We ran r2SCAN on orthorhombic ordered Rb0.5Na0.5MgF3 in Pmc21, orthorhombic (remark: without LO-TO splitting) and found that its ω_max(Γ) is 545 cm^-1.
We ran r2SCAN+rVV10 on cubic RbLi3TiSe4 in P-43m, cubic and found that its ρ_calc is 2.93 g/cc and its atomization energy per atom is 3.75 eV per atom.
We ran HSE06@PBE on tetragonal ordered Ge2.5Si0.5N4 in I-4, tetragonal and found that its calculated maximum gap around the Fermi energy is 3.727 eV and its calculated energy separation between the highest filled and lowest empty states is 3.727 eV.
We ran PBEsol on monoclinic Na3Y2LuS6 in C2/m, monoclinic and found that its ρ_calc is 3.902 g/cc, its mean nearest-neighbor separation is 2.734 Å, its a is 6.768 Å, its lattice constant b is 11.72 Å, its lattice parameter c is 6.963 Å and its conventional-cell β is 108.9 °.
When rhombohedral ordered ZnTe0.2Se0.8 in R3m, rhombohedral is calculated with r2SCAN, the ε∞ (r2SCAN) is 6.76.
When rhombohedral ZrNbFe3Co in R3m, rhombohedral is calculated with r2SCAN, the ρ_calc is 8.02 g/cc, the decomposition energy ΔEd (compound minus competing phases) is 84 meV atom⁻¹, the atomization energy per atom is 5.23 eV per atom and the DOS(EF) is 1.03 per eV per atom.
When cubic Fe2VGa in Fm-3m, cubic (double counting: fixed, kelvin: 600) is calculated with PBEsol+DMFT at 600 K with a fixed double counting, paramagnetic, the DMFT-calculated electronic gap of the paramagnet is 0.0 eV, the m*/m_band (DMFT) is 1.5, the Sommerfeld coefficient γ per formula unit from DMFT is 1.5 mJ/(mol K²), the largest persistent on-site moment along one axis in the paramagnetic DMFT solution is 0.2 Bohr magnetons and the maximum DMFT instantaneous local moment √⟨m_z²⟩ is 1.76 Bohr magnetons.
When Bi2ZnTiO6 in Pmm2 is calculated with HSE06+D3, the calculated direct band gap is 3.17 eV, the ρ_calc is 7.90 g/cc and the decomposition energy ΔEd (compound minus competing phases) is 39 meV atom⁻¹.
When cubic Sc6OsSi in Pm-3, cubic is calculated with r2SCAN, the ρ_calc is 5.03 g/cc, the decomposition energy ΔEd (compound minus competing phases) is 259 meV atom⁻¹, the atomization energy per atom is 4.81 eV per atom and the DOS(EF) is 0.78 per eV per atom.
We ran PBE on cubic EuZn in Pm-3m, cubic and found that its ρ_calc is 6.92 g/cc, its decomposition energy ΔEd (compound minus competing phases) is -41 meV atom⁻¹, its atomization energy per atom is 1.83 eV per atom and its DOS(EF) is 0.85 per eV per atom.
We ran r2SCAN on CsGaS3 in Cc and found that its net magnetization is 0.0 μB per atom.
We ran HSE06 on ScRhO3 in R3c and found that its calculated direct band gap is 3.10 eV.
We ran HSE06 with spin-orbit coupling on monoclinic CsKO in C2/m, monoclinic and found that its HSE06 direct–fundamental gap difference including SOC is 0.06 eV and its decrease in the HSE06 bandgap on including SOC is 0.00 eV.
When orthorhombic DyAu6In in Pmmn, orthorhombic is calculated with PBE, the modulus of rigidity (G) is 17.2 GPa and the Young's modulus (Y) is 49 GPa.
We ran PBEsol on NbCu2Ir in P4/mmm (remark: without LO-TO splitting) and found that its ω_max(Γ) is 241 cm^-1.
We ran r2SCAN on tetragonal HgCdSiTe4 in I-4, tetragonal and found that its ρ_calc is 6.10 g/cc, its decomposition energy ΔEd (compound minus competing phases) is 4 meV atom⁻¹ and its atomization energy per atom is 2.45 eV per atom.
When Rb2Au3TlSb2 in R-3m is calculated with HSE06, the calculated direct band gap is 0.98 eV.
We ran PBEsol on L12 ScAl3 in Pm-3m (-4.5% biaxial strain in the (110) plane, other dimensions held) and found that its mean nearest-neighbor separation is 2.750 Å, its shortest Al–X distance (X in the first shell) is 2.750 Å and its largest Al–ligand distance in the first coordination shell is 2.879 Å.
We ran r2SCAN+rVV10 on tetragonal Be3P2 in I41/acd, tetragonal and found that its formation enthalpy is -0.3 eV per atom.
When hexagonal LuNbB4 in P6/mmm, hexagonal is calculated with r2SCAN, the electrical resistivity due to phonon scattering at 300 K along the least resistive direction is 7.26 μΩ-cm, the ρ_max/ρ_min over crystal directions is 1.96, the ρph(77 K) from Ziman's formula with r2SCAN is 0.54 μΩ-cm, the temperature coefficient of the phonon-limited resistivity at 300 K in r2SCAN is 0.513 % per K, the τ_Drude (300 K, r2SCAN) is 27.5 fs and the unscreened plasma frequency ωp from the r²SCAN functional is 4.53 eV.
We ran PBEsol+DMFT at 600 K with a fixed double counting on orthorhombic VO2 in Pbcn, orthorhombic (double counting: fixed, kelvin: 600) and found that its proportion of states on the magnetic ions at the poorer edge of the DMFT band gap, defined as 0 if the gap is absent or set by a broad band is 0.0 %.
We ran r2SCAN+rVV10 on monoclinic Na2Si3O7·H2O in P21/c, monoclinic and found that its ρ_calc is 2.40 g/cc, its decomposition energy ΔEd (compound minus competing phases) is 8 meV atom⁻¹ and its atomization energy per atom is 5.42 eV per atom.
When rhombohedral Ni3MnO4 in R-3m, rhombohedral is calculated with r2SCAN+U, the ρ_calc is 6.40 g/cc.
When cubic Al2Sn in Fm-3m, cubic (constrained to the Mg2Sn lattice) is calculated with PBE, the mean magnitude of the group velocity on the Fermi surface is 7.853 10⁵ m/s.